Simulation summary

Q: What does r2SCAN meta-GGA give for recoil-free γ-ray resonance absorption by iridium-193 in Ba$_{2}$IrO$_{6}$Zr [Fm-3m, #225]?
A: The isomer shift against Ir metal (Ir) is -1.15 mm/s and the quadrupole splitting (Ir) is 0.00 mm/s.